Computed values

formula & symmetry & functional & energy of formation [eV/atom] \\
\hline
Hg3ZnSSeTe2 & #8 & HSE06 hybrid DFT & -0.4 \\
RbKGe2H6 & Pm & DFT-LDA & -0.3 \\